triclinic gold neptunium chloride (AuNpCl₆) (space group P-1, no. 2)
functional: r2SCAN+rVV10
electron DOS effective mass: 17 mₑ
electron effective density of states (Nc) at room temperature: 1.7e+21 cm^-3
gap to the next-higher conduction band in the same spin channel: 0.18 eV
hole effective mass: 6.3 mₑ
density of states effective mass of holes: 7.5 mₑ
effective density of states at the valence band edge at room temperature: 5.2e+20 cm^-3